Computed values

Task: estimate the r2SCAN meta-GGA result for K2Mg3AgSb3 (P-6).
Answer: conventional cell volume (Z = 4) 1012 Å³

Q: What does DFT (PBEsol) give for tetragonal TiBaO3?
A: The volume of the unit cell is 63.78 Å³ and the number of formula units Z is 1.

Q: What does r2SCAN meta-GGA give for CuNa2F4 (P21/c)?
A: The unit cell volume is 168.0 Å³ and the number of atoms in the cell is 14.

Task: estimate the DFT (PBEsol) result for RuRh8 (I4/mmm).
Answer: unit cell volume 242.5 Å³, number of formula units Z 2 and volume per atom 13.47 Å³

Task: estimate the r2SCAN meta-GGA result for NiMg2Nd (Cmcm).
Answer: volume of the conventional unit cell 343.5 Å³ and number of formula units Z 4

Task: estimate the r2SCAN meta-GGA result for Mo3TaHf2 (P4mm).
Answer: unit-cell volume 106.8 Å³, number of formula units Z 1 and volume per atom 17.81 Å³

Q: What does HSE06 hybrid DFT give for Ti6O (P-31m)?
A: The cell volume V is 105.3 Å³ and the number of formula units Z is 1.

Q: What does HSE12s give for CoGe2 (Pnnm)?
A: The volume of the unit cell is 88.14 Å³ and the number of formula units Z is 2.

Q: What does r²SCAN+rVV10 give for RbCs6SiAs7S15 (P1)?
A: The cell volume is 936.6 Å³, the number of atoms in the cell is 30 and the volume per atom is 31.22 Å³.

Q: What does PET-OMat-S (machine-learned potential) give for Ti6RhCu (Cmmm)?
A: The cell volume V (Z = 2) is 254.4 Å³ and the volume per atom is 15.90 Å³.

Task: estimate the r²SCAN+U+rVV10 result for V3Ag2Na3F22 (P-1).
Answer: volume of the conventional unit cell 414.3 Å³ and number of atoms in the cell 30

Q: What does r²SCAN+rVV10 give for PbY2Te (R-3m)?
A: The unit cell volume (hexagonal axes, Z = 3) is 362.4 Å³.

Task: estimate the Stillinger-Weber (force field) result for Zn3CdS2Te2 (P-4m2).
Answer: cell volume 200.5 Å³, number of formula units Z 1 and volume per atom 25.06 Å³

Task: estimate the r2SCAN meta-GGA result for ScAu2AsSe4 (I-4).
Answer: volume of the unit cell 433.0 Å³, number of atoms in the cell 16 and volume per atom 27.06 Å³

Q: What does PBE+D3(BJ) give for CuS2 (Pnnm)?
A: The cell volume (Z = 2) is 95.62 Å³.

Task: estimate the PW91 result for Ti2PbBaO6 (P4/mmm).
Answer: cell volume V 127.8 Å³ and number of atoms in the cell 10

Q: What does GFN1-xTB (tight binding) give for SnSi4Ge5 (I-4m2)?
A: The unit cell volume is 479.5 Å³ and the number of formula units Z is 2.

Q: What does r²SCAN+rVV10 give for Sc5FrTe8 (C2/m)?
A: The conventional cell volume (28 atoms) is 892.1 Å³.

Q: What does HSE06 hybrid DFT give for TiZnN2 (P3m1)?
A: The cell volume (Z = 1) is 42.16 Å³.

Q: What does DFT (PBEsol) give for scheelite-type MoCaO4?
A: The unit cell volume is 306.9 Å³, the number of formula units Z is 4 and the volume per atom is 12.79 Å³.

Task: estimate the HSE06 hybrid DFT result for TiNb2MoN4 (P3m1).
Answer: conventional cell volume 81.25 Å³, number of atoms in the cell 8 and volume per atom 10.16 Å³

Task: estimate the HSE06 hybrid DFT result for BaHfN2 (I-42d).
Answer: volume of the unit cell (16 atoms) 306.0 Å³

Task: estimate the r2SCAN meta-GGA result for NaBH3 (R-3m).
Answer: volume of the conventional unit cell (hexagonal axes) 283.2 Å³ and number of formula units Z 6

Q: What does DFT (PBE) give for ZrTiO4 (Pmma)?
A: The cell volume is 158.1 Å³, the number of atoms in the cell is 12 and the volume per atom is 13.18 Å³.

Task: estimate the HSE06 hybrid DFT result for Sr3Ga2As4 (C2/c).
Answer: volume of the unit cell (36 atoms) 977.3 Å³ and volume per atom 27.15 Å³

Task: estimate the HSE12 result for TaZr3Ti2N6 (P-3m1).
Answer: conventional cell volume 128.8 Å³ and number of formula units Z 1

Task: estimate the r2SCAN meta-GGA result for Al4SiC4 (P63mc).
Answer: unit cell volume (Z = 2) 201.6 Å³ and volume per atom 11.20 Å³

Task: estimate the r2SCAN meta-GGA result for Sn7Ti8AlF48 (P4/mmm).
Answer: unit cell volume (Z = 2) 2428 Å³ and volume per atom 18.97 Å³

Task: estimate the r²SCAN+rVV10 result for TlCdN3O6 (R3).
Answer: cell volume (hexagonal axes, Z = 3) 445.8 Å³ and volume per atom 13.51 Å³

Q: What does r2SCAN meta-GGA give for Pd4BaSi4 (I4/m)?
A: The volume of the unit cell is 329.2 Å³, the number of atoms in the cell is 18 and the volume per atom is 18.29 Å³.

Task: estimate the PET-OMat-S (machine-learned potential) result for SnInRhBa (R3m).
Answer: unit cell volume (hexagonal axes, 12 atoms) 349.0 Å³

Q: What does DFT (PBEsol) give for GaAgSe2 (C2)?
A: The unit cell volume (Z = 2) is 194.4 Å³.